First-principles data

crystal; space group; method; maximum on-site magnetic moment [Bohr magnetons]; magnetization [T]; E(lowest non-FM order) − E(FM) [meV per magnetic atom]
MgMo2O4; Fd-3m, No. 227; r2SCAN+U; 1.75; 0.00; -217.4